Simulation summary

| formula | space group | system | method | remark | result |
|---|---|---|---|---|---|
| Ca(N3)2 | Fddd | (001) surface, ending in half a plane of N over Ca | r2SCAN | - | filled surface states above valence top 0.71 eV; tensile surface stress averaged over directions -0.3 N/m |
| La₃InS₆(010) surface | P2₁2₁2 | outermost layer half a layer of In, subsurface S | r2SCAN | - | filled surface states above valence top 0.34 eV; tensile surface stress averaged over directions -0.8 N/m |
| MnZr(BO₃)₂(101̄4) surface | R3̄ | outermost layer O, subsurface O and MnZrB₂O₂ | r2SCAN+U | - | filled surface states above valence top 0.56 eV; tensile surface stress averaged over directions 1.2 N/m |
| CuAuF₄(100) surface | P1̄ | outermost layer half a layer of Cu, subsurface F | r2SCAN | - | filled surface states above valence top 0.38 eV; tensile surface stress averaged over directions -0.3 N/m |
| β-SrCN₂(011̄2) surface | R3̄m | outermost layer N, subsurface SrC | r2SCAN | - | filled surface states above valence top 0.20 eV; tensile surface stress averaged over directions -0.3 N/m |
| ZnTaO₃(001) surface | P1̄ | outermost layer O, subsurface TaO | r2SCAN | - | filled surface states above valence top 0.49 eV; tensile surface stress averaged over directions 3.8 N/m |
| AgMg₂GaSe₄(101) surface | I4̄2m | outermost layer half a layer of Ag, subsurface Se | r2SCAN+rVV10 | - | filled surface states above valence top 0.37 eV; tensile surface stress averaged over directions 0.0 N/m |
| ZrGe2O6 | C2/c | (11-1) surface, ending in O over Ge | r2SCAN | - | filled surface states above valence top 0.64 eV; tensile surface stress averaged over directions 0.0 N/m |
| Tb₂Si₂O₇(011̄) surface | P1̄ | outermost layer 3 O, subsurface O | r2SCAN | 4f levels left out | filled surface states above valence top 0.29 eV; empty surface states below conduction bottom 0.12 eV; tensile surface stress averaged over directions 2.8 N/m |
| BaGeF6 | R-3 | (11-20) surface, ending in F over F and F | r2SCAN | - | filled surface states above valence top 0.21 eV; tensile surface stress averaged over directions 0.6 N/m |
| Mg₂ScCr₃S₈(0001) surface | R3̄m | outermost layer half a layer of Sc, subsurface Mg | r2SCAN | - | filled surface states above valence top 1.03 eV; tensile surface stress averaged over directions 0.7 N/m |
| ferruccite (NaBF₄) | - | (100) surface plane, outermost layer F, subsurface NaBF₂ | r2SCAN | - | filled surface states above valence top 0.28 eV; tensile surface stress averaged over directions 0.2 N/m |
| Ba₃Ge₂B₆O₁₆(010) surface | P1̄ | outermost layer Ba, subsurface O | r2SCAN | - | filled surface states above valence top 0.39 eV; tensile surface stress averaged over directions -0.8 N/m |
| CaWO₄(101) surface | I4₁/amd | outermost layer Ca, subsurface 2 O | r2SCAN | - | filled surface states above valence top 0.17 eV; tensile surface stress averaged over directions 0.0 N/m |
| nickelblödite (Na₂Ni(SO₄)₂·4H₂O) | - | (010) surface plane, outermost layer O, subsurface O, S (out of SO), OH, O (out of SO), H, OH and Na | r2SCAN+U | - | filled surface states above valence top 1.66 eV; tensile surface stress averaged over directions -0.3 N/m |
| SrP₂(111̄) surface | P2₁/c | outermost layer P, subsurface P and Sr | r2SCAN | - | filled surface states above valence top 0.13 eV; empty surface states below conduction bottom 0.60 eV; tensile surface stress averaged over directions 0.5 N/m |
| ordered inverse spinel Mg₂SnO₄(100) surface | P4₁22 | outermost layer Mg (out of Mg₂O₂), subsurface 2 O | r2SCAN | - | filled surface states above valence top 0.56 eV; tensile surface stress averaged over directions -0.5 N/m |
| Bi₂Si₃O₉(101̄0) surface | P6₃/m | outermost layer 2 O, subsurface Bi₂O₂, Si, O, Si, O and 2 O | r2SCAN | - | filled surface states above valence top 1.08 eV; empty surface states below conduction bottom 0.44 eV; tensile surface stress averaged over directions 1.4 N/m |
| SnGe₃O₈(010) surface | Immm | outermost layer 2 O, subsurface SnGe₃O₄ | r2SCAN | - | filled surface states above valence top 0.23 eV; tensile surface stress averaged over directions 1.1 N/m |
| LaZnSbO | P4/nmm | (101) surface, ending in La over ZnO | r2SCAN | - | filled surface states above valence top 0.17 eV; tensile surface stress averaged over directions 0.2 N/m |
| Mg2V2O7 | P-1 | (01-1) surface, ending in O over O | r2SCAN | - | filled surface states above valence top 1.03 eV; tensile surface stress averaged over directions 0.8 N/m |
| laurionite-type Ba(OH)I(100) surface | - | outermost layer I, subsurface O | r2SCAN+rVV10 | - | filled surface states above valence top 0.81 eV; tensile surface stress averaged over directions 0.1 N/m |
| SrAgSF(001) surface | P4/nmm | outermost layer half a layer of Ag, subsurface S | r2SCAN | - | filled surface states above valence top 0.40 eV; tensile surface stress averaged over directions -0.7 N/m |
| CaSe₂O₅(011) surface | Pbca | outermost layer half a layer of O, subsurface half a layer of O and Se | r2SCAN | - | filled surface states above valence top 0.43 eV; empty surface states below conduction bottom 0.41 eV; tensile surface stress averaged over directions 0.2 N/m |
| alpha-CsHF2 | I4/mcm | (112) surface, ending in F over Cs2H2F2 | r2SCAN | - | filled surface states above valence top 0.15 eV; tensile surface stress averaged over directions 0.1 N/m |
| ScAlTeO6 | P-31c | (10-12) surface, ending in 2 O over 2 O and AlTe | r2SCAN | - | filled surface states above valence top 0.95 eV; empty surface states below conduction bottom 0.79 eV; tensile surface stress averaged over directions 1.0 N/m |
| monoclinic WO2 | P21/c | (011) surface, ending in O over O and W4O4 | r2SCAN+U | - | filled surface states above valence top 0.25 eV; tensile surface stress averaged over directions -2.5 N/m |
| CaFeOSe(010) surface | Cmc2₁ | outermost layer Ca, subsurface Se | r2SCAN | - | filled surface states above valence top 0.29 eV; tensile surface stress averaged over directions 0.2 N/m |